Simulation summary

When tetragonal Li2CuSbS4 in I-42m is calculated with r2SCAN meta-GGA, the magnetic moment per formula unit is 0.00 μB.

We ran r2SCAN meta-GGA on cubic TaRuCoGa in F-43m (remark: other calculations of this phase find no net moment) and found that its net moment is 1.00 μB/formula unit.

When Al3Sb4 in R3m is calculated with r²SCAN+rVV10, the total magnetic moment is 0.00 μB per formula unit.

We ran r²SCAN+U on monoclinic CaMnAl2O6 in C2/m and found that its net magnetic moment per formula unit is 0.00 μB.

When Pt5Ga2Si in Pbam is calculated with DFT (PBE), the total magnetic moment per formula unit is 0.00 μB.

We ran DFT (PBE) on rhombohedral InZrS2 in R-3m and found that its magnetic moment is 0.00 μB per formula unit.

We ran r²SCAN+rVV10 on tetragonal NiTe in P4/nmm and found that its total magnetic moment is 0.00 μB/formula unit.

When beta-TiCl3 is calculated with DFT (PBE), the net magnetic moment is 0.15 μB/formula unit.

We ran r2SCAN meta-GGA on tetragonal Y4ScPt3 in I4/mcm and found that its total magnetic moment is 0.00 μB/formula unit.

When cubic MnPd in Pm-3m is calculated with PBE+D3 (remark: in its own antiferromagnetic order), the magnetic moment is 0.00 μB per formula unit.

We ran r2SCAN meta-GGA on cubic ThAs in Fm-3m and found that its net magnetic moment per formula unit is 0.00 μB.

We ran r²SCAN+rVV10 on cubic FeMn in Pm-3m (remark: other calculations of this phase find no net moment) and found that its net moment is 3.06 μB/formula unit.